When As_i in CaAs2O6 (space group No. 162) (under the most favorable growth conditions for the defect) is calculated with r²SCAN with HSE06 band edges, the formation energy at the VBM for charge state +5 is -7.58 eV, the formation energy at the VBM for charge state +4 is -5.04 eV, the formation energy at the VBM for charge state +3 is -3.88 eV, the formation energy at the VBM for charge state +2 is -0.74 eV, the formation energy at the VBM for charge state +1 is 1.40 eV and the formation energy at the VBM for charge state 0 is 6.00 eV. We ran r²SCAN with HSE06 band edges on Va_N in β-SrNH (under the most favorable growth conditions for the defect) (remark: further charges may be stable) and found that its formation energy at the VBM for charge state +1 is -1.89 eV. We ran r²SCAN+rVV10 with HSE06 band edges on Li on Hg's site in Hg2ZnTe3 (space group Cc) (site 4a at 0 0.08 0, in the growth that favours it most) and found that its formation energy at the VBM for charge state 0 is 0.57 eV and its formation energy at the VBM for charge state -1 is 0.59 eV. When F_S in ordered SnTe0.5S1.5 (space group No. 12) (8j site at (0.22, 0.25, 0.67), most favorable growth conditions for the defect) is calculated with r²SCAN+rVV10 with HSE06 band edges (remark: further charges may be stable), the formation energy at the VBM for charge state +1 is -0.48 eV. We ran r²SCAN+rVV10 with HSE06 band edges on Pr on Cd's site in Cu2CdGeTe2Se2 (space group Fmm2) (in the growth that favours it most) and found that its formation energy at the VBM for charge state +1 is 1.28 eV and its formation energy at the VBM for charge state 0 is 1.87 eV. We ran r²SCAN with HSE06 band edges on Va_Ta in orthorhombic BiTaO4 (under the most favorable growth conditions for the defect) and found that its formation energy at the VBM for charge state -5 is 15.99 eV. When Te_Sb in half-Heusler ScNiSb (under the most favorable growth conditions for the defect) is calculated with r²SCAN with HSE06 band edges, the formation energy at the VBM for charge state +1 is 0.04 eV and the formation energy at the VBM for charge state 0 is 0.41 eV. We ran r²SCAN with HSE06 band edges on Va_Be in ordered BeSe0.5S0.5 (space group No. 122) (under the most favorable growth conditions for the defect) (remark: further charges may be stable) and found that its formation energy at the VBM for charge state -1 is 3.21 eV and its formation energy at the VBM for charge state -2 is 4.99 eV. We ran r²SCAN with HSE06 band edges on interstitial Cu in chalcopyrite CuInS2 (space group I-42d) (in the growth that favours it most) and found that its formation energy at the VBM for charge state +1 is 0.57 eV and its formation energy at the VBM for charge state 0 is 1.76 eV. We ran r²SCAN+rVV10 with HSE06 band edges on C on P's site in CuIn3P2Te2 (space group P-4m2) (in the growth that favours it most) and found that its formation energy at the VBM for charge state 0 is 3.03 eV and its formation energy at the VBM for charge state -1 is 3.08 eV. We ran r²SCAN with HSE06 band edges on O_P in wurtzite GaP (under the most favorable growth conditions for the defect) and found that its formation energy at the VBM for charge state +1 is 1.17 eV, its formation energy at the VBM for charge state 0 is 2.33 eV, its formation energy at the VBM for charge state -1 is 3.61 eV, its formation energy at the VBM for charge state -2 is 6.13 eV and its formation energy at the VBM for charge state -3 is 8.44 eV. When Se_As in monoclinic As2Te3 (most favourable growth environment for this defect, position 4i, (x, y, z) = (0.12, 0, 0.44)) is calculated with r²SCAN+rVV10 with HSE06 band edges (remark: further charges may be stable), the formation energy at the VBM for charge state +1 is 0.54 eV and the formation energy at the VBM for charge state -1 is 1.46 eV. We ran r²SCAN with HSE06 band edges on S on P's site in MgP2 (space group P43212) (site 8b at 0.02 0.02 0.63, in the growth that favours it most) and found that its formation energy at the VBM for charge state +1 is 0.96 eV, its formation energy at the VBM for charge state 0 is 2.35 eV and its formation energy at the VBM for charge state -1 is 3.82 eV. When Al_Mg in alpha-Mg3Bi2 (space group No. 164) (2d position, fractional coordinates 1/3, 2/3, 0.37, growth conditions that best promote this defect) is calculated with r²SCAN+rVV10 with HSE06 band edges, the formation energy at the VBM for charge state +1 is 0.21 eV and the formation energy at the VBM for charge state 0 is 0.45 eV. We ran r²SCAN with HSE06 band edges on Cl_S in BaPd2S4 (space group No. 11) (Wyckoff 2e, fractional coordinates (0.8, 0.25, 0.51), defect formation energy minimized over allowed chemical potentials) and found that its formation energy at the VBM for charge state +1 is 0.58 eV, its formation energy at the VBM for charge state 0 is 1.32 eV and its formation energy at the VBM for charge state -1 is 2.60 eV. We ran r²SCAN with HSE06 band edges on interstitial H in Sr2ZnO3 (space group Pnma) (in the growth that favours it most) and found that its formation energy at the VBM for charge state +1 is -1.49 eV and its formation energy at the VBM for charge state -1 is 5.25 eV.